Computed values

r²SCAN+SOC run on LaYAgAl (P4mm, No. 99) finished: energy of formation = -0.38 eV/atom
r²SCAN+rVV10 run on maslovite (BiPtTe) finished: energy of formation = -0.37 eV/atom
PBEsol run on Au3Ag3Al2 (P-62m) finished: energy of formation = -0.24 eV/atom
r2SCAN run on LuCoC2 (Amm2) finished: energy of formation = -0.37 eV/atom
r2SCAN run on In3IrAu2 (P4/mmm, No. 123) finished: energy of formation = -0.09 eV/atom
r2SCAN run on K2Mg3GeP4 (C222, No. 21) finished: energy of formation = -0.63 eV/atom
r²SCAN+rVV10 run on SbBSeS3 (P-1, No. 2) finished: energy of formation = -0.30 eV/atom
r2SCAN run on Pb2HgSnTe4 (R3m, No. 160) finished: energy of formation = -0.31 eV/atom